barium sulfate (BaSO₄) in P2₁/c, No. 14 was studied in r²SCAN, where its energy above hull equals 22 meV/atom, its cohesive energy equals 5.16 eV/atom and its density equals 4.23 g/cm³. Experimentally, BaSO4 (Pnma) has a cohesive energy of 2929 kJ/mol (298.15 K, enthalpy of atomisation at 298 K). Experimentally, BaSO4 (rhombic, Pnma) has a density of 4.5 g/cm³.
Within HSE, Li₂GeMoN₄ in I-4, No. 82 (ε_biax = -1% in the (001) plane) is found to have a lowest optical phonon at the zone centre (negative if imaginary) of 247.3 cm⁻¹.
intermetallic Rb₃Au₃In in C2/m, No. 12 was studied in r²SCAN, where its density equals 6.86 g/cm³, its energy above competing phases equals 21 meV/atom, its cohesive energy equals 2.45 eV/atom and its states at Fermi level equals 0.32 per eV per atom.
Within r²SCAN + SOC, silver copper sulfide (Ag₃CuS₂) in I4₁/a, No. 88 (remark: The undoped crystal's own electrons and holes change the coefficient by 10 μV/K or more up to 10¹⁸ per cm³ at 900 K, and the second set's often at heavier doping and lower temperature too. Those values hang on the gap, and on giving electrons and holes the same relaxation time. r2SCAN usually makes a gap too narrow. HSE06 gives these bands a gap of 1.94 eV) is found to have a undoped Seebeck coefficient with scattering by density of states (900 K) of -754 μV/K.
Within r²SCAN + SOC, In6Se7 in P21/m (remark: The undoped crystal's own electrons and holes change the coefficient by 10 μV/K or more up to 10¹⁹ per cm³ at 300 K, up to 10¹⁹ at 600 K and up to 10²⁰ at 900 K, and the second set's often at heavier doping and lower temperature too. Those values, of which some even have their sign reversed, hang on the gap, and on giving electrons and holes the same relaxation time. r2SCAN usually makes a gap too narrow. HSE06 gives these bands a gap of 0.30 eV) is found to have a undoped conductivity over relaxation time (third, 300 K) of 0.17 ×10¹⁸ per Ω m s, a undoped conductivity over relaxation time (third, 600 K) of 0.81 ×10¹⁸ per Ω m s and a undoped conductivity over relaxation time (third, 900 K) of 1.8 ×10¹⁸ per Ω m s.
aluminum vanadate (AlVO₄) in C222₁, No. 20 was studied in r²SCAN, where its largest electrons' part of the Pockels coefficient equals 2.12 pm/V.
Within rVV10, a 2D form of PdPtTe₃Se in P3m1, No. 156 (1 ML) is found to have a cleavage energy of 0.85 J/m².
Within GW (G0W0 from PBE), ordered Mg₀.₅Zn₀.₅Se in P3m1, No. 156 is found to have a computed smallest direct gap of 2.882 eV.
Within HSE, CrCmO₃ in Pnma, No. 62 is found to have a sizes of the largest moments within atomic spheres (Cm) of 6.41 μB and a sizes of the largest moments within atomic spheres (Cr) of 2.42 μB.
Within r²SCAN, yttrium scandium sulfide (YSc₂S₂) in R-3m, No. 166 is found to have a resistivity times mean free path along worst axis of 25.2 ×10⁻¹⁶ Ω m² and a spin polarisation of current of 20 %.
Within TM, intermetallic Ti₂RhPdGa₂ in P-6m2, No. 187 is found to have a density of states within about 0.2 eV of the Fermi level of 0.527 states/eV per atom.
Ba3TiTa4O15 in Pc was studied in r²SCAN shifted to the HSE06 gap, where its onset of direct absorption at 1 per μm equals 4.66 eV, its computed onset above band gap equals 0.77 eV, its onset of direct absorption at 10 per μm equals 4.99 eV, its direct absorption at 589 nm equals 0.00 per μm and its efficiency of an ideal solar cell 0.5 μm thick by direct absorption equals 0.0 %.
Sr₂CsO₆I in R3, No. 146 was studied in r²SCAN, where its computed band gap equals 3.16 eV.
Within r²SCAN, strontium copper plutonium sulfide (Sr₂Cu₂PuS₅) in C2/m, No. 12 is found to have a sizes of spin moments (with spin-orbit coupling, Pu) of 3.92 μB and a net spin moment (with spin-orbit coupling) of 3.85 μB per formula unit.
intermetallic YbPtSn in P-62m, No. 189 was studied in r²SCAN, where its shear modulus equals 32.4 GPa, its Young's modulus equals 87.9 GPa, its Poisson ratio equals 0.36, its density equals 12.5 g/cm³, its hydrostatic bulk modulus equals 99.7 GPa and its universal anisotropy index equals 2.4.
Chlorine on the oxygen site in β-antimony tetroxide (8f site at (0.19, 0.45, 0.68), most favorable growth conditions for the defect) was studied in r²SCAN with HSE06 band edges, where its formation energy with Fermi level at valence band top (charge +1) equals 0.33 eV and its formation energy with Fermi level at valence band top (charge -1) equals 6.66 eV.
Within HSE, PdTiSe4 in P2/m is found to have a computed band gap of 0.00 eV.
Within r²SCAN+U, strontium manganese oxide (Sr₃Mn₂O₆) in R-3c, No. 167 is found to have an energy above hull of 4 meV/atom and a density of 5.33 g/cm³.
Sr₆BiAlB₆O₁₈ in R-3, No. 148 was studied in r²SCAN, where its electrons per atom (filled shells, Bi 6s) equals 1.9, its band centre from the valence band top (filled shells, Bi 6s) equals -7.92 eV, its electrons per atom (filled shells, Bi 6p) equals 1.2, its band centre from the valence band top (filled shells, Bi 6p) equals -4.39 eV, its electrons per atom (filled shells, Al 3p) equals 0.8 and its band centre from the valence band top (filled shells, Al 3p) equals -5.38 eV.
beta-rubidium carbonate was studied in HSE, where its computed least direct gap equals 5.03 eV and its computed band gap with spin-orbit coupling equals 5.03 eV.
Within r²SCAN, intermetallic Mg₃Al₁₁ in Immm, No. 71 is found to have a formation energy of 0.07 eV per atom.
Within r²SCAN, BaMg2PdGa in P4/mmm is found to have a reflectance (450 nm) of 56 %, a reflectance (550 nm) of 53 %, a reflectance (633 nm) of 47 % and a reflectance (650 nm) of 46 %.
ordered ZrAs₀.₅P₀.₅ in P6₃/mmc, No. 194 was studied in r²SCAN, where its formation energy equals -1.50 eV per atom.
Silver on the potassium site in potassium silver arsenide (K₃Ag₃As₂) in R-3m, No. 166 (Wyckoff position 6c at (0, 0, 0.41), growth conditions giving the defect its lowest formation energy) was studied in r²SCAN+rVV10 with HSE06 band edges, where its formation energy with Fermi level at valence band top (charge 0) equals 0.95 eV, its formation energy with Fermi level at valence band top (charge -1) equals 2.56 eV and its formation energy with Fermi level at valence band top (charge -2) equals 4.41 eV.
Within r²SCAN+rVV10 with HSE06 band edges, hexagonal Mg(0001) on tetragonal CoF₂(101) (remark: this method failed a lab check: a barrier's change between two metals on one substrate) is found to have an electron barrier of 1.76 eV and a hole barrier of 3.21 eV.
tantalum technetium carbide (Ta₂TcC₂) in P4/nmm, No. 129 was studied in r²SCAN, where its bulk modulus equals 323 GPa.
Within r²SCAN+U, NaCu₄O₉P₂Cl in P2₁/c, No. 14 is found to have a mean Bader charge (Na) of 0.89 e, a mean Bader charge (Cu) of 1.29 e, a mean Bader charge (P) of 3.87 e, a mean Bader charge (O) of -1.45 e and a mean Bader charge (Cl) of -0.71 e.
Within r²SCAN+rVV10, Y₈BTe₄Se₃ in R-3m, No. 166 (remark: metallic, and in good metals electrons carry most of the heat) is found to have a bulk over shear modulus of 1.61, a longitudinal sound speed of 4.77 km/s, a transverse sound speed of 2.78 km/s, a mean sound speed of 3.09 km/s, a Debye temperature of 311 K and a minimum lattice thermal conductivity of 0.66 W/(m K).
The phosphorus interstitial in h-boron nitride (at the defect's most favorable μ limit) was studied in r²SCAN+rVV10 with HSE06 band edges, where its formation energy with Fermi level in mid gap equals 5.50 eV.
Within r²SCAN, Zr₅Si₂Se₂ in Cmce, No. 64 is found to have a states at the Fermi level of 0.39 per eV per atom.
mercury aluminum tin phosphide (HgAl₂SnP₄) in I-4, No. 82 (start: r²SCAN) was studied in G0W0 from r²SCAN, where its least direct gap by G0W0 from r2SCAN equals 2.01 eV and its excess of the least direct gap over the band gap by G0W0 from r2SCAN equals 0.00 eV.
Within HSE, iron on the carbon site in 4H-silicon carbide (at (0, 0, 0.19), Wyckoff 2a) (remark: further charges may be stable) is found to have a zero phonon line (hole capture at charge 0) of 1.91 eV, a relaxation energy (hole capture at charge 0) of 0.50 eV, a mean phonon energy (hole capture at charge 0) of 71 meV, a lower bound on the Huang Rhys factor (hole capture at charge 0) of 7.0 and an emission peak if radiative (hole capture at charge 0) of 1.41 eV.